Calculated properties

## BaCu2SbAs (P4/nmm)
r2SCAN results
volume-normalized absorption cross section of a small nanosphere in water (400–700 nm): 14 μm²/μm³
volume-normalized absorption cross section of a small nanosphere in water (700–1350 nm): 12 μm²/μm³

## Fe4Pd4Pt (I4/mmm)
r2SCAN results
volume-normalized absorption cross section of a small nanosphere in water (400–700 nm): 13 μm²/μm³
volume-normalized absorption cross section of a small nanosphere in water (700–1350 nm): 4.5 μm²/μm³

## As2HfS2Zr (Imm2)
r2SCAN results
volume-normalized absorption cross section of a small nanosphere in water (400–700 nm): 8.9 μm²/μm³
volume-normalized absorption cross section of a small nanosphere in water (700–1350 nm): 5.1 μm²/μm³

## Hg2Na3 (P42/mnm)
r2SCAN results
volume-normalized absorption cross section of a small nanosphere in water (400–700 nm): 48 μm²/μm³
volume-normalized absorption cross section of a small nanosphere in water (700–1350 nm): 4.6 μm²/μm³